Calculated properties

Ba2P7Cl (space group P21/m, no. 11), p-type transport by r2SCAN+SOC => Seebeck coefficient at 900 K and a carrier concentration of 1e+18 cm⁻³ 682 μV K⁻¹, Seebeck coefficient at 900 K and a carrier concentration of 1e+19 cm⁻³ 483 μV K⁻¹, Seebeck coefficient at 900 K and a carrier concentration of 1e+20 cm⁻³ 287 μV K⁻¹, Seebeck coefficient at 900 K and a carrier concentration of 1e+21 cm⁻³ 96 μV K⁻¹
RbLiNpTe3 (space group Cmcm, no. 63) by r2SCAN+rVV10 => occupied Te 5s band centre relative to the VBM -9.71 eV, 5p orbital population per Te atom (occupied states) 4.6, occupied Te 5p band centre relative to the VBM -1.29 eV
In2Se3-tet/WTe2 heterobilayer by HSE06 with r2SCAN's spin-orbit shift => calculated energy gap of WTe2 1.14 eV, calculated energy gap of In2Se3-tet 1.50 eV
Ba3Sc(CO3)F7 (space group Cmcm, no. 63), fluorine on the oxygen site (F_O), Wyckoff position 8g (0.1, 0.59, 0.25) by r2SCAN with HSE06 band edges (remark: further charges may be stable) => (-/+) charge transition level above the VBM 3.88 eV, (-/+) charge transition level below the CBM 3.27 eV
K2Ca6Si4O15 (space group P2/c, no. 13), potassium vacancy defect (Vac_K) by r2SCAN with HSE06 band edges (remark: further charges may be stable) => 300 K emission peak width (FWHM) for capture of a CBM electron by the 0 charge state 0.77 eV
vanadyl molybdate (VMoO5) (space group Cm, no. 8), evaluated at temperature T = 600 K by r2SCAN+U => median velocity of phonons carrying heat along the worst-conducting direction 2.1 km s⁻¹, median τ of heat-carrying phonons along the direction of lowest κ 5.4 ps
EuCu(SeO3)2 (space group C2/c, no. 15) by r2SCAN+U => bare plasma frequency ω_pl 0.55 eV, root-mean-square Fermi velocity 0.44 ×10⁵ m/s, ρ_0λ product 92.2 ×10⁻¹⁶ Ω m², ω_p,min 0.18 eV, Drude plasma energy (maximum over directions) 0.86 eV, product of bulk resistivity and mean free path (ρ_0λ) along the optimal axis 42.2 ×10⁻¹⁶ Ω m²
Sr4BiBr5 (space group C2/m, no. 12), (100) facet, film thickness 9.2 Å by r2SCAN+D4 => surface formation energy 0.22 J m-2
K2HoErTe4 (space group P2/m, no. 10) by r2SCAN+rVV10 (remark: 4f levels left out) => energy above the convex hull 0.0 meV atom⁻¹, D_calc 5.56 g/cm^3, E_form (SOC) -1.628 eV atom⁻¹
Li2Al2SeS3 (space group C2) by DFT (r2SCAN) => band gap pressure coefficient -46.2 meV/GPa, calculated band gap volume deformation potential 2.16 eV, calculated slope of the minimum direct gap vs. ln(V/V_0) 2.16 eV, bulk modulus 46.7 GPa
TiSnO4 (space group Cmmm, no. 65) by r2SCAN shifted to the HSE06 gap => direct absorption onset at α = 1 μm⁻¹ 4.11 eV, calculated absorption onset relative to the band gap 0.70 eV, direct absorption onset at α = 10 μm⁻¹ 4.89 eV, direct absorption coefficient at 589 nm 0.00 per μm, maximum theoretical PV efficiency for a 0.5-micrometer-thick absorber (direct absorption only) 0.1 %
TlCoSbCl6 (space group P312) by r2SCAN+U+rVV10 => magnetisation μ_0M 0.13 T